First-principles data

AsBiSe₃ (R3m) by r2SCAN+rVV10 => energy of formation -0.23 eV per atom
N₃Y₄ (I4/mmm) by r2SCAN => volume 17.0 Å³ per atom
Mn5Si3-type Si₃Ti₅(0001) surface by r2SCAN => work function 3.18 eV [experiment: Si3Ti5 (P63/mcm): work function = 3.71 eV]
CoO₇Sr₃Ta (Fmm2) by r2SCAN+U => electron mass (along b) 0.30 m_e, electron mass (along a) 0.31 m_e
Mn₃Si₅U₂ (P4/mnc) by r2SCAN => nearest neighbours (Mn–Si) 2.40 Å, nearest neighbours (U–Si) 2.88 Å
AgNi₂Sb (Fm-3m), lattice parameters set to Ni₂CuSb values by r2SCAN => lowest optical phonon at the zone centre (negative if imaginary) 183.9 cm⁻¹
Bi₂LaRb₃Te₆ (C2/m) by r2SCAN+rVV10 => calculated least direct gap 2.29 eV, calculated band gap with spin-orbit coupling 1.42 eV
GaGe₂NaO₆ (C2/c), at a temperature of 600 K by r2SCAN => frequency below which heat is carried (50%) 66 cm-1, frequency below which heat is carried (90%) 287 cm-1